| formula | symmetry | system | functional | γ [mJ/(mol K²)] |
|---|---|---|---|---|
| Ta3V2TiGe3 | Amm2 | - | PBEsol+DMFT | 47.610 |
| Ni5Ge | C2/m | (100) in-plane biaxial strain of +2% | PBEsol+DMFT | 34.488 |
| NbVCN | C2/m | at 6 gigapascals | PBEsol+DMFT | 4.344 |
| Sc3Ir2Co | P-3m1 | (10-10) surface, 7.7 Å film | PBEsol+DMFT | 14.730 |
| VO2(R) (VO2) | - | - | PBEsol+DMFT | 20.535 |
| GaMnWC | P-6m2 | - | PBEsol+DMFT | 25.112 |
| Cr2Ga | I4/mmm | - | PBEsol+DMFT | 8.946 |
| V2S3 | R-3c | at 6 gigapascals | PBEsol+DMFT | 4.820 |
| NiLaGe | P4/nmm | - | PBEsol+DMFT | 7.425 |
| TiZrAs | I4/mmm | at 15 gigapascals | PBEsol+DMFT | 4.095 |
| NiHf6Se2 | P-62m | - | PBEsol+DMFT | 10.872 |
| LaCoSb2 | P4/nmm | (101) surface, 11.9 Å film | PBEsol+DMFT | 14.384 |
| Hf3VFe4 | P4/mmm | - | PBEsol+DMFT | 26.728 |
| RhYPO | P4/nmm | (100) facet, 5.9 Å thick film | PBEsol+DMFT | 5.932 |
| CoTi | Pnma | - | PBEsol+DMFT | 5.284 |
| Ni3CoGe2 | P4mm | at the lattice parameters of PtNi3Ge2 | PBEsol+DMFT | 16.302 |
| Ti2FeIr2CuGa2 | P-4m2 | -1.5% biaxial strain in the (001) plane | PBEsol+DMFT | 16.032 |
| ReMoTe4 | P-6m2 | - | PBEsol+DMFT | 9.402 |
| Ga4NiRu2Y | R-3m | at the lattice parameters of YCo2NiGa4 | PBEsol+DMFT | 9.160 |
| AlCo5 | P-62m | - | PBEsol+DMFT | 62.22 |
| ordered CuS0.5Te0.5 | I-42d | - | PBEsol+DMFT | 3.138 |
| Ni4TiP2 | P4_2/mnm | (001) facet, 3.5 Å thick film | PBEsol+DMFT | 29.484 |
| CuIrS3 | C2/m | - | PBEsol+DMFT | 3.230 |
| Cu2NiCo | R-3m | - | PBEsol+DMFT | 47.52 |
| FeCo3Si2 | Cm | Cm order with 53% unlike pairs | PBEsol+DMFT | 67.68 |
| AlNb2N | P6_3/mmc | - | PBEsol+DMFT | 2.692 |
| SnAuNiSb | P3m1 | - | PBEsol+DMFT | 4.300 |
| ZnCoSrP | P4/nmm | - | PBEsol+DMFT | 9.924 |
| SrCaRh3Zn | R3m | - | PBEsol+DMFT | 9.042 |
| Zr2Ti2BiSb | I4mm | - | PBEsol+DMFT | 11.280 |
| CoTi6Se2 | P-62m | (10-10) facet, 11.9 Å thick film | PBEsol+DMFT | 47.151 |
| Ti3Se2Te4 | P-6m2 | - | PBEsol+DMFT | 6.561 |